Simulation summary

We ran r2SCAN + spin-orbit coupling on BiPbTlCl6 in #163 and found that its valence-band spin splitting is 0.00 meV, its linear-in-k valence-band spin-splitting parameter is 0.00 eV Å, its conduction-electron spin splitting is 0.00 meV and its linear spin-splitting coefficient of the conduction band is 0.00 eV Å.

We ran r²SCAN on the (001) surface of infinite-layer SrCuO2 in P4/mmm (ending in half a plane of Sr over CuO2) and found that its sphere-integrated magnetic moment of the topmost copper atoms is 0.44 μB.

We ran r2SCAN + spin-orbit coupling on valence-band holes in NbInSrBaO6 in #216 and found that its S at carrier concentration 1e+18 cm⁻³ and T = 900 K is 859 μV/K, its S at carrier concentration 1e+19 cm⁻³ and T = 900 K is 661 μV/K, its S at carrier concentration 1e+20 cm⁻³ and T = 900 K is 463 μV/K and its S at carrier concentration 1e+21 cm⁻³ and T = 900 K is 266 μV/K.

We ran r2SCAN+rVV10 shifted to the HSE06 gap on Bi2Ba2O2S3 in #12 and found that its real part of the refractive index for E ∥ c at 589 nm is 2.36, its refractive index n at 589 nm for polarisation normal to (100) is 3.21 and its index of refraction along b at a wavelength of 589 nm is 3.33.